## Ca2Au2Ag2Si3Ge [C2]
DFT-PBEsol results
computed band gap: 0.00 eV

## CuMoTi [P4/nmm, tetragonal]
DFT-HSE06 results
cell volume per atom: 14.5 Å^3/atom

## AgPt₃ [R3̄m, rhombohedral]
DFT-r2SCAN results
Pt 5d PDOS at EF (states/eV/Pt atom): 1.22
Ag 4d PDOS at EF (states/eV/Ag atom): 0.091

## MnCd₄Te₅ [I4̄, tetragonal]
Boltzmann equation in r²SCAN results
remark: without scattering by spins
ratio of κL in the most conductive direction to that in the least conductive at 300 K (Boltzmann transport, r²SCAN): 1.06
300 K lattice thermal conductivity (LTC) in the lowest-κ direction from r2SCAN Boltzmann transport calculations: 4.73 W/mK
lattice thermal conductivity (κxx + κyy + κzz)/3 at 300 K in r2SCAN: 4.94 W/mK

## SrMnHf2N4 [Cmcm]
DFT-r2SCAN results
principal component of the electric field gradient at the strontium site: -5.85 ×10²¹ V/m²
strontium electric field gradient (EFG) asymmetry parameter: 0.19
magnitude of CQ(Sr): 43.2 MHz
frequency of the uppermost Sr NQR line: 7.17 MHz
principal component of the electric field gradient at the manganese site: 2.56 ×10²¹ V/m²
manganese electric field gradient (EFG) asymmetry parameter: 0.80

## BiAgK₂ (100) [Cmcm, orthorhombic], K-terminated, with AgBi beneath, from the bulk band edges
DFT-HSE06 results
conduction band minimum below the vacuum level: 1.02 eV

## UO2(IO3)2 [P21/c]
DFT-r2SCAN results
electronic contribution to the dielectric constant: 4.20
phonon contribution to the static permittivity: 9.25
RI: 2.05
birefringence: 0.291
normal-incidence reflectivity from ε∞: 0.119
electronic polarisability: 22.1 Å³ per formula unit

## GdH₃ [P6₃/mmc, hexagonal]
DFT-r2SCAN results
G: 56.1 GPa
Young's modulus E: 137 GPa
Poisson's ratio ν: 0.23
density ρ: 6.63 g/cm³
bulk modulus B: 82.9 GPa
universal anisotropy index (5G_V/GR + KV/KR − 6): 0.66
measured: GdH3 (P-3c1): density 6.57 g/cm³; GdH3 (hcp, P-3c1): bulk modulus 80 GPa (pressure derivative fixed at 4, X-ray compression)

## SiTe [Cmc2₁, orthorhombic], at 600 K
r²SCAN+rVV10 results
median mean free path of heat carriers: 11 nm
median vg of heat-carrying phonons: 2.1 km s⁻¹
κ-weighted median phonon relaxation time: 6.6 ps

## FeCu₅Y₂Ba₄O₁₄ [Cmmm, orthorhombic]
r²SCAN+U results
number of electrons in occupied 5p states per Ba atom: 5.9
occupied Ba 5p band center relative to the Fermi level: -10.81 eV
number of electrons in occupied 4d states per Y atom: 1.2
occupied Y 4d band center relative to the Fermi level: -3.21 eV
number of electrons in occupied 3d states per Cu atom: 9.2
occupied Cu 3d band center relative to the Fermi level: -3.81 eV

## TaK₃F₈ [P6₃mc, hexagonal], K 2p core level, reference: potassium, in space group 229
DFT-r2SCAN results
core-level-to-VBM binding energy difference: 291.03 eV
XPS binding energy shift: -3.57 eV
initial-state contribution to the core-level shift: -5.68 eV
final-state contribution to the core-level shift: 2.11 eV

## Li2HfTiRhIrGeSi [R3m], temperature: 300
DFT-r2SCAN results
phonon thermal conductivity κph in the direction where it is highest, from the Boltzmann equation with r2SCAN at 300 K: 11.07 W/mK
direction-averaged phonon thermal conductivity of the isotopically pure crystal at 300 K from the Boltzmann transport equation with r2SCAN: 10.06 W/mK
four-phonon scattering fraction for heat-carrying modes at 300 K from the Boltzmann transport equation with r2SCAN: 3.7 %
mean free path above which phonons carry half of the heat at 300 K (Boltzmann transport, r²SCAN): 45.7 nm
lattice thermal conductivity along the a axis at 300 K from the Boltzmann transport equation with r2SCAN: 11.07 W/mK
b-axis lattice thermal conductivity at 300 K from the Boltzmann transport equation with r2SCAN: 11.07 W/mK

## RhMn₃Ti₄ [P4/mmm, tetragonal]
DFT-r2SCAN results
remark: doubtful: two programs disagree under PBEsol
RI at 589 nm: 4.664
optical extinction coefficient at a wavelength of 589 nm: 3.266

## BeLi₂GeSe₄ [I4̄, tetragonal]
DFT-r2SCAN results
average Bader volume of Li: 3.8 Å^3
average Bader volume of Be: 2.4 Å^3
average Bader volume of Ge: 15.8 Å^3
average Bader volume of Se: 36.8 Å^3

## Co₂NiAgF₈ [Cmmm, orthorhombic]
r²SCAN+U results
cell volume per atom: 12.2 Å^3/atom

## Nb₃TaAs₄ [P2₁/m, monoclinic], at 3 GPa
PET-OMat-S (machine-learned potential) results
cell volume per atom: 18.2 Å^3/atom

## Ca4P6O19 [P-1]
DFT-HSE06 results
computed band gap: 7.44 eV

## CdNb₂Cl₆ [C2/m, monoclinic]
DFT (LDA) results
N(E) within ~0.2 eV of EF: 0.248 states/eV per atom

## BiOS [I4/mmm, tetragonal]
HSE06 + spin-orbit coupling results
Seebeck tensor component Saa at 600 K without doping: -130 uV/K
Seebeck tensor component Saa at 900 K without doping: -86 uV/K
intrinsic Seebeck coefficient along the c axis at 600 K: -16 uV/K
intrinsic Seebeck coefficient along the c axis at 900 K: -91 uV/K

## Tl₃CmBr₆ [P2₁/c, monoclinic]
r²SCAN+rVV10 results
total magnetic moment: 7 μB per formula unit
μ_0M_s: 0.23 T

## Hg₂Mg₂S₃Se [P3m1, trigonal]
PBEsol+D3 results
ΔEf: -0.82 eV per atom

## α-Cd₃As₂ [I4₁/acd, tetragonal]
rVV10 results
ΔEf: -0.06 eV per atom
measured: formation enthalpy -41.84 kJ/mol (tetragonal, 298 K)

## Hf₂La₂O₅S₂ [I4/mmm, tetragonal]
DFT-r2SCAN results
centre of the most intense infrared absorption band: 267 cm^-1
maximum IR mode intensity: 2975 km/mol
infrared intensity sum: 12062 km/mol
ωLO,max: 962 cm^-1

## CaCuSbSe3 [P21/m]
DFT-r2SCAN results
average Bader volume of Ca: 14.4 Å^3
average Bader volume of Cu: 13.7 Å^3
average Bader volume of Sb: 21.4 Å^3
average Bader volume of Se: 32.1 Å^3